Simulation summary

- La2CoTiS5 (space group Pnma): r2SCAN+rVV10 formation energy per atom -1.86 eV/atom
- LiMgPtAl (space group F-43m): r2SCAN meta-GGA formation energy per atom -0.78 eV/atom
- Cs2BaSn2Se4 (space group C2/m): r2SCAN+rVV10 formation energy per atom -1.27 eV/atom
- Cu3In (space group I4/mmm): DFT-LDA formation energy per atom 0.02 eV/atom
- Sc6Cu2Ga (space group Immm): r2SCAN meta-GGA formation energy per atom -0.28 eV/atom
- Y2AsN (space group R-3m): r2SCAN meta-GGA formation energy per atom -1.66 eV/atom
- Ba2LiCuAs2 (space group Amm2), 2 + 2 superlattice: r2SCAN meta-GGA formation energy per atom -0.95 eV/atom
- CsFeVF6 (space group Imma): r2SCAN+U formation energy per atom -3.02 eV/atom
- MnRuAs2 (space group Pmn21): r2SCAN meta-GGA formation energy per atom -0.37 eV/atom
- In2Sn7 (space group P-31m): MACE-MPA-0 (machine-learned potential) formation energy per atom 0.03 eV/atom
- PdGaF7 (space group P21/c): r2SCAN+rVV10 formation energy per atom -2.06 eV/atom
- Ti2NbC2Si (space group P63mc): N12 formation energy per atom -0.85 eV/atom
- GaGeAsS (space group P3m1): r2SCAN+rVV10 formation energy per atom -0.39 eV/atom
- Au2Al (space group Cmc21): GAM (remark: doubtful: it includes the strain energy of another functional's geometry) formation energy per atom -0.04 eV/atom [lab value: Au2Al (γ): formation enthalpy -104.7 kJ/mol, or -0.3617 eV/atom]
- TiIrRhPt (space group Pmmm): PET-OMAD-S (machine-learned potential) formation energy per atom -0.77 eV/atom
- BaMnSc2S5 (space group Pnnm): r2SCAN+U+rVV10 formation energy per atom -2.06 eV/atom
- Li3InSb2 (space group Ibam): r2SCAN meta-GGA formation energy per atom -0.52 eV/atom
- Cs2SiSe3 (space group C2/m): r2SCAN+rVV10 formation energy per atom -1.19 eV/atom
- KAuS (space group Ccc2): HSEsol formation energy per atom -0.76 eV/atom
- La2Y2Mg2AlGa (space group P4mm), 1 + 1 superlattice: r2SCAN meta-GGA formation energy per atom -0.34 eV/atom
- Mn2W5 (space group C2/m): GGA-PBEsol formation energy per atom 0.13 eV/atom
- HfRuCoGa (space group F-43m): revTPSS formation energy per atom -0.61 eV/atom
- BeGa2GeN4 (space group Pc): r2SCAN meta-GGA formation energy per atom -0.70 eV/atom
- Mo2Co4PtGeSi4 (space group I4mm): GGA-PBEsol formation energy per atom -0.35 eV/atom
- YAuP (space group P-6m2): SevenNet-0 (machine-learned potential) formation energy per atom -0.99 eV/atom
- CeZr4S8 (space group R-3m): r2SCAN meta-GGA formation energy per atom -1.96 eV/atom
- thortveitite (scandium pyrosilicate): DFT-LDA formation energy per atom -3.50 eV/atom
- Ni1.5Zn0.5P2O7 (space group C2/m), random alloy: r2SCAN+U formation energy per atom -2.14 eV/atom
- Hf2Ti2O (space group P4/mmm): HSE06 hybrid DFT formation energy per atom -1.04 eV/atom
- HfVTi3S10 (space group P3m1): rev-vdW-DF2 formation energy per atom -1.40 eV/atom
- HoCu4Al8 (space group I4/mmm): r2SCAN meta-GGA formation energy per atom -0.34 eV/atom
- FeCo4 (space group I4/m): GGA-PBEsol formation energy per atom 0.03 eV/atom